First-principles data

## MgCu2-type Rh₂Ba
r2SCAN meta-GGA results
spectral reflectance R(λ) at 450 nm: 40 %
spectral reflectance R(λ) at 550 nm: 56 %
spectral reflectance R(λ) at 633 nm: 59 %
spectral reflectance R(λ) at 650 nm: 57 %

## Al₂ZnMg₂ (C2/c)
r2SCAN meta-GGA results
spectral reflectance R(λ) at 450 nm: 80 %
spectral reflectance R(λ) at 550 nm: 78 %
spectral reflectance R(λ) at 633 nm: 78 %
spectral reflectance R(λ) at 650 nm: 77 %

## Y2ScGa2 (P4/mbm)
r2SCAN meta-GGA results
spectral reflectance R(λ) at 450 nm: 42 %
spectral reflectance R(λ) at 550 nm: 42 %
spectral reflectance R(λ) at 633 nm: 56 %
spectral reflectance R(λ) at 650 nm: 58 %

## MnTi₃ (Cmcm)
r2SCAN meta-GGA results
spectral reflectance R(λ) at 450 nm: 44 %
spectral reflectance R(λ) at 550 nm: 46 %
spectral reflectance R(λ) at 633 nm: 49 %
spectral reflectance R(λ) at 650 nm: 50 %

## In₆Y₂La (P6/mmm)
r2SCAN meta-GGA results
spectral reflectance R(λ) at 450 nm: 56 %
spectral reflectance R(λ) at 550 nm: 60 %
spectral reflectance R(λ) at 633 nm: 60 %
spectral reflectance R(λ) at 650 nm: 60 %

## GaAuPd (P6̄2m)
r2SCAN meta-GGA results
spectral reflectance R(λ) at 450 nm: 61 %
spectral reflectance R(λ) at 550 nm: 62 %
spectral reflectance R(λ) at 633 nm: 60 %
spectral reflectance R(λ) at 650 nm: 60 %

## IrNbTa₂ (Fm3̄m)
r2SCAN meta-GGA results
spectral reflectance R(λ) at 450 nm: 61 %
spectral reflectance R(λ) at 550 nm: 64 %
spectral reflectance R(λ) at 633 nm: 69 %
spectral reflectance R(λ) at 650 nm: 70 %

## Cr₄CaC₄ (I4/m)
r2SCAN meta-GGA results
spectral reflectance R(λ) at 450 nm: 41 %
spectral reflectance R(λ) at 550 nm: 47 %
spectral reflectance R(λ) at 633 nm: 48 %
spectral reflectance R(λ) at 650 nm: 48 %

## Ga₂Ag₂Mg₂Ba (R3̄m)
r2SCAN meta-GGA results
spectral reflectance R(λ) at 450 nm: 45 %
spectral reflectance R(λ) at 550 nm: 38 %
spectral reflectance R(λ) at 633 nm: 53 %
spectral reflectance R(λ) at 650 nm: 56 %

## BiSnTi₆ (Pm3̄)
r2SCAN meta-GGA results
spectral reflectance R(λ) at 450 nm: 47 %
spectral reflectance R(λ) at 550 nm: 53 %
spectral reflectance R(λ) at 633 nm: 56 %
spectral reflectance R(λ) at 650 nm: 57 %

## PdGe₂ (Cmce)
r2SCAN meta-GGA results
spectral reflectance R(λ) at 450 nm: 63 %
spectral reflectance R(λ) at 550 nm: 60 %
spectral reflectance R(λ) at 633 nm: 60 %
spectral reflectance R(λ) at 650 nm: 60 %

## ordered CsAlGe₀.₅Si₀.₅ (P4mm)
r2SCAN meta-GGA results
spectral reflectance R(λ) at 450 nm: 48 %
spectral reflectance R(λ) at 550 nm: 39 %
spectral reflectance R(λ) at 633 nm: 36 %
spectral reflectance R(λ) at 650 nm: 36 %